{"compound": "KPrF4", "space_group": "Pnma", "method": "r²SCAN", "unit cell volume [Å³]": 368.9, "number of formula units Z": 4}
{"compound": "WP2 (tungsten diphosphide)", "space_group": "C2/m", "method": "r²SCAN", "volume of the conventional unit cell (12 atoms) [Å³]": 176.5}
{"compound": "NbNaTe2", "space_group": "P63/mmc", "method": "r2SCAN+rVV10", "cell volume [Å³]": 200.9, "number of formula units Z": 2}
{"compound": "Ni4PtCoW6", "space_group": "Amm2", "method": "SevenNet-0 (machine-learned potential)", "unit cell volume (Z = 2) [Å³]": 333.1}
{"compound": "LaLiGeSe4", "space_group": "P21", "method": "PBEsol", "cell volume V [Å³]": 381.9, "number of atoms in the cell": 14}
{"compound": "AlSc5", "space_group": "Cmmm", "method": "r²SCAN", "volume of the conventional unit cell (Z = 2) [Å³]": 276.0}
{"compound": "GaIr2Ti8", "space_group": "C2/m", "method": "MACE-MPA-0 (machine-learned potential)", "unit cell volume [Å³]": 347.4, "number of formula units Z": 2, "volume per atom [Å³]": 15.79}
{"compound": "Cd2PCl", "space_group": "P3m1", "method": "PBE+D3(BJ)", "unit cell volume [Å³]": 110.7, "number of formula units Z": 1}